Within HSE06, Na2MnTiSe4 (space group P2/m) is found to have a calculated single-spin-channel band gap of 1.03 eV. BaYMn2O6 (space group C2/m, No. 12) was studied in HSE06, where its calculated single-spin-channel band gap equals 4.31 eV. Within HSE06, Ag3CrCl7 (space group Cm) is found to have a calculated single-spin-channel band gap of 3.82 eV. Within HSE06, Rb2BiCu3F12 (space group R-3m) is found to have a calculated single-spin-channel band gap of 5.20 eV. Within HSE06, Ag3SiF8 (space group C222, No. 21) is found to have a calculated single-spin-channel band gap of 4.21 eV. Within HSE06, KCa3(CO3)4 (space group R32, No. 155) is found to have a calculated single-spin-channel band gap of 7.00 eV. Mn4TiS8 (space group R-3m, No. 166) was studied in HSE06, where its calculated single-spin-channel band gap equals 1.66 eV. Within HSE06, Ba3CmSe7 (space group Imm2) is found to have a calculated single-spin-channel band gap of 1.99 eV. Within HSE06, Rb3AgF8 (space group P63mc) is found to have a calculated single-spin-channel band gap of 1.83 eV. Within HSE06, Cs2CuI3Br (space group Immm, No. 71) is found to have a calculated single-spin-channel band gap of 3.37 eV. LaAg2CuF8 (space group P-1) was studied in HSE06, where its calculated single-spin-channel band gap equals 4.55 eV. Mn3VS8 (space group P63mc) was studied in HSE06, where its calculated single-spin-channel band gap equals 1.61 eV. Ni2MnS4 (space group Imma, No. 74) was studied in HSE06, where its calculated single-spin-channel band gap equals 1.68 eV. Sr2ScHfO6 (space group C2/m) was studied in HSE06, where its calculated single-spin-channel band gap equals 6.19 eV. Within HSE06, Ag3(AsO4)2 (space group P-1, No. 2) is found to have a calculated single-spin-channel band gap of 2.53 eV. Within HSE06, YMn2Se4 (space group Cmcm, No. 63) is found to have a calculated single-spin-channel band gap of 1.53 eV. Within HSE06, Fe2PaHfO8 (space group I-4m2, No. 119) is found to have a calculated single-spin-channel band gap of 3.83 eV. AgCo5S8 (space group F-43m) was studied in HSE06, where its calculated single-spin-channel band gap equals 1.86 eV. Within HSE06, LiNiNp2S5 (space group Cmc2_1, No. 36) is found to have a calculated single-spin-channel band gap of 1.29 eV. Within HSE06, tetragonal Sr8Fe8O23 is found to have a calculated single-spin-channel band gap of 1.93 eV. YbCo(OH)2Cl2 (space group Pm, No. 6) was studied in HSE06, where its calculated single-spin-channel band gap equals 3.15 eV. Sc3Br7Cl (space group Cm, No. 8) was studied in HSE06, where its calculated single-spin-channel band gap equals 3.83 eV. Within HSE06, CsNa4Hg3F12 (space group Im-3) is found to have a calculated single-spin-channel band gap of 4.46 eV. Within HSE06, Sr2CuPtO6 (space group R-3, No. 148) is found to have a calculated single-spin-channel band gap of 3.43 eV.